Calculated properties

formula & symmetry & method & unsigned quadrupole coupling constant (QCC) of Cr [MHz] & highest nuclear quadrupole resonance frequency of chromium [MHz] \\
\hline
Li₄Ca₃Cr₂N₆ & C2/m & DFT-r2SCAN & 10.1 & 5.27 \\